First-principles data

Task: estimate the r2SCAN+rVV10 result for NpCe3Rb4Te8 [R-3m].
Answer: size of the spin moment per cerium atom with spin-orbit interaction included 1.04 μ_B, size of the spin moment per neptunium atom with spin-orbit interaction included 3.69 μ_B and spin contribution to the total magnetic moment with SOC 6.86 μB per formula unit

Q: What does r2SCAN give for Ti2CrTl2S6 [P-1]?
A: The size of the spin moment per chromium atom with spin-orbit interaction included is 2.71 μ_B and the size of the spin moment per titanium atom with spin-orbit interaction included is 0.37 μ_B.

Q: What does r2SCAN give for NpTlRb2F8 [I-4m2]?
A: The size of the spin moment per neptunium atom with spin-orbit interaction included is 1.69 μ_B and the spin contribution to the total magnetic moment with SOC is 1.88 μB per formula unit.

Task: estimate the r2SCAN+rVV10 result for HfNp3Rb4S8 [R-3m].
Answer: size of the spin moment per neptunium atom with spin-orbit interaction included 3.51 μ_B and size of the spin moment per hafnium atom with spin-orbit interaction included 0.23 μ_B